DFT results

Tb3ONSe2 in C2/m, Se vacancy, site 4i at 0.37 0 0.53, in the growth that favours it most; r²SCAN with HSE06 band edges (remark: further charges may be stable); defect formation energy of the +2 charge state for EF at the valence band edge -2.17 eV; defect formation energy of the 0 charge state for EF at the valence band edge 1.74 eV
filled skutterudite CeFe4P12 in Im-3, C on P's site, in the growth that favours it most; r²SCAN with HSE06 band edges (remark: further charges may be stable); defect formation energy of the -1 charge state for EF at the valence band edge 3.76 eV
Tl2HfSe3 in P2_1/m, As substitutional on Se, site 2e at 0.69 0.25 0.01, in the growth that favours it most; r²SCAN+rVV10 with HSE06 band edges; defect formation energy of the 0 charge state for EF at the valence band edge 0.69 eV; defect formation energy of the -1 charge state for EF at the valence band edge 0.70 eV
InAl2P3 in Cc, P vacancy, site 4a at 0.14 0.09 0.39, in the growth that favours it most; r²SCAN with HSE06 band edges; defect formation energy of the +3 charge state for EF at the valence band edge 1.03 eV; defect formation energy of the +2 charge state for EF at the valence band edge 1.36 eV; defect formation energy of the +1 charge state for EF at the valence band edge 1.39 eV; defect formation energy of the 0 charge state for EF at the valence band edge 2.82 eV; defect formation energy of the -1 charge state for EF at the valence band edge 4.34 eV; defect formation energy of the -2 charge state for EF at the valence band edge 6.86 eV
antiperovskite Sr3SnO in Pm-3m, interstitial Sn, in the growth that favours it most; r²SCAN+rVV10 with HSE06 band edges (remark: further charges may be stable); defect formation energy of the -1 charge state for EF at the valence band edge 3.25 eV; defect formation energy of the -2 charge state for EF at the valence band edge 3.40 eV
CdGa4P4S in R3m, F on S's site, in the growth that favours it most; r²SCAN with HSE06 band edges (remark: further charges may be stable); defect formation energy of the +1 charge state for EF at the valence band edge -0.34 eV; defect formation energy of the 0 charge state for EF at the valence band edge 0.90 eV; defect formation energy of the -1 charge state for EF at the valence band edge 2.06 eV
ordered ZnTe0.5Se0.5 in Cm, Eu substitutional on Zn, site 2a at 0.75 0 0.22, in the growth that favours it most; r²SCAN+rVV10 with HSE06 band edges (remark: further charges may be stable); defect formation energy of the 0 charge state for EF at the valence band edge 1.52 eV
chalcopyrite AgInTe2, interstitial Ag, in the growth that favours it most; r²SCAN+rVV10 with HSE06 band edges; defect formation energy of the +1 charge state for EF at the valence band edge 0.19 eV; defect formation energy of the 0 charge state for EF at the valence band edge 1.17 eV
Cu2MgSnTe4 in I-4, N substitutional on Te, in the growth that favours it most; r²SCAN+rVV10 with HSE06 band edges; defect formation energy of the 0 charge state for EF at the valence band edge 2.97 eV; defect formation energy of the -1 charge state for EF at the valence band edge 3.02 eV
chalcopyrite MgGeP2, Ge vacancy, in the growth that favours it most; r²SCAN with HSE06 band edges (remark: further charges may be stable); defect formation energy of the +3 charge state for EF at the valence band edge 1.51 eV; defect formation energy of the +2 charge state for EF at the valence band edge 1.03 eV; defect formation energy of the +1 charge state for EF at the valence band edge 1.50 eV; defect formation energy of the 0 charge state for EF at the valence band edge 2.11 eV; defect formation energy of the -1 charge state for EF at the valence band edge 4.14 eV; defect formation energy of the -2 charge state for EF at the valence band edge 5.85 eV
SrMg2N2 in P-3m1, Sr vacancy, in the growth that favours it most; r²SCAN with HSE06 band edges (remark: further charges may be stable); defect formation energy of the -1 charge state for EF at the valence band edge 4.98 eV; defect formation energy of the -2 charge state for EF at the valence band edge 5.59 eV
ordered Sn0.5Ge0.5Te in Pnma, Te vacancy, site 4c at 0.39 0.25 0.66, in the growth that favours it most; r²SCAN+rVV10 with HSE06 band edges (remark: further charges may be stable); defect formation energy of the +2 charge state for EF at the valence band edge 1.39 eV; defect formation energy of the +1 charge state for EF at the valence band edge 1.87 eV; defect formation energy of the 0 charge state for EF at the valence band edge 1.66 eV
Sr2YAg5S6 in C2/m, Mg substitutional on Y, in the growth that favours it most; r²SCAN with HSE06 band edges; defect formation energy of the +1 charge state for EF at the valence band edge 2.04 eV; defect formation energy of the 0 charge state for EF at the valence band edge 1.29 eV; defect formation energy of the -1 charge state for EF at the valence band edge 1.35 eV
Mg3TeO6 in R-3, Al on Mg's site, in the growth that favours it most; r²SCAN with HSE06 band edges (remark: further charges may be stable); defect formation energy of the +1 charge state for EF at the valence band edge -1.92 eV; defect formation energy of the -1 charge state for EF at the valence band edge 7.09 eV
Pb(OH)I in Pnma, I vacancy, in equilibrium with the phases into which the crystal would decompose; r²SCAN with HSE06 band edges; defect formation energy of the +1 charge state for EF at the valence band edge -1.33 eV; defect formation energy of the 0 charge state for EF at the valence band edge 1.54 eV; defect formation energy of the -1 charge state for EF at the valence band edge 4.66 eV
In2Ti2O7 in C2/m, Er substitutional on In, in the growth that favours it most; r²SCAN with HSE06 band edges; defect formation energy of the 0 charge state for EF at the valence band edge 0.01 eV